- tetragonal calcium aluminum antimonide (CaAlSb) (space group I4/mmm, #139): MS-PBEl cell volume V (12 atoms) 311.9 Å³, volume per atom 25.99 Å³
- orthorhombic NaSc(SeO3)2 (space group Pnma, #62): optB86b-vdW cell volume V (40 atoms) 572.4 Å³
- tetragonal FeIr4Zn2Sn intermetallic (space group P4/mmm, #123): DFT-PBEsol cell volume V 113.5 Å³, number of atoms in the cell 8, volume per atom 14.19 Å³
- hexagonal close-packed Pt: AM05 cell volume V (2 atoms) 30.07 Å³
- hexagonal Sr3Ta2O3S4 (space group P63, #173): BEEF-vdW cell volume V (Z = 2) 515.1 Å³
- tetragonal lead hafnium titanium oxide (Pb2HfTiO6) (space group P4mm, #99): MACE-MPA-0 (machine-learned potential) cell volume V (10 atoms) 138.2 Å³
- triclinic silver mercury indium selenide (AgHg2InSe4) (space group P1, #1): GAM cell volume V 510.8 Å³, number of atoms in the cell 16, volume per atom 31.92 Å³
- tetragonal barium lanthanum hydride (BaLa2H7) (space group I4/mmm, #139): DFT-r2SCAN cell volume V 298.0 Å³, number of atoms in the cell 20
- triclinic Ag2Sn3SiAs6 (space group P1, #1): DFT-r2SCAN cell volume V 315.5 Å³, number of atoms in the cell 12
- rhombohedral Y8C3NS4 (space group R-3m, #166): DFT-r2SCAN cell volume V (hexagonal axes, 48 atoms) 895.2 Å³, volume per atom 18.65 Å³
- TiS2 (space group C2/m): r2SCAN+rVV10 cell volume V (156 atoms) 3235 Å³
- monoclinic GaAl4P2Sb3 (space group Cm, #8): SevenNet-l3i5 (machine-learned potential) cell volume V 518.6 Å³, number of formula units Z 2
- Ga3P2As (space group P-3m1): GFN1-xTB (tight binding) cell volume V 113.3 Å³, number of atoms in the cell 6
- cubic Al (space group I-43d, #220): DFT (LDA) cell volume V 204.1 Å³, number of atoms in the cell 12
- monoclinic Fr3Rb2IO6 (space group C2/m, #12): DFT-r2SCAN cell volume V 533.3 Å³, number of formula units Z 2
- W4S6TeSe (space group Cm): PET-MAD-S 1.6+D3(BJ) (machine-learned potential) cell volume V 464.3 Å³, number of atoms in the cell 24